Computed values

crystal & space group & system & theory & remark & result \\
\hline
alpha-Al2O3 & R-3c & Sb on Al's site & r2SCAN with HSE06 band edges & further charges may be stable & full width at half maximum of the emission band at 300 K for hole capture at charge 0 0.79 eV \\
YCoIrSi$_{2}$ & I-4m2 & - & DFT (r2SCAN) & - & N(E$_{F}$) 0.37 per eV per atom \\
LaCuZnAs$_{2}$ & P3m1 & - & hybrid DFT (HSE06) & - & theoretical lowest direct bandgap 1.08 eV \\
Sc$_{2}$O$_{2}$S & P6$_{3}$/mmc & hole-type charge carriers & r2SCAN + SOC & - & Seebeck coefficient (1e+18 cm⁻³ doping, 600 K) 677 μV K⁻¹; Seebeck coefficient (1e+19 cm⁻³ doping, 600 K) 479 μV K⁻¹; Seebeck coefficient (1e+20 cm⁻³ doping, 600 K) 285 μV K⁻¹; Seebeck coefficient (1e+21 cm⁻³ doping, 600 K) 108 μV K⁻¹ \\
MgLaPt & P31m & - & rev-vdW-DF2 & - & DOS within ~0.4 eV of E$_{F}$ 0.691 states/eV per atom \\
Li3Cd2SbO6 & C2/m & - & DFT (r2SCAN) & - & total magnetic moment per atom 0.00 Bohr magnetons per atom \\
interface of BaZrO$_{3}$ with LaGa$_{0.25}$Y$_{0.75}$O$_{3}$, pseudomorphic on BaZrO$_{3}$(001) & - & - & a dielectric-dependent hybrid + SOC & this method failed a lab check: barrier for electrons & E$_{c}$(LaGa$_{0.25}$Y$_{0.75}$O$_{3}$) - E$_{c}$(BaZrO$_{3}$) 1.312 eV \\
NaUBr6 & C2 & - & r2SCAN+U & - & cell volume per atom 36.2 Å³ per atom \\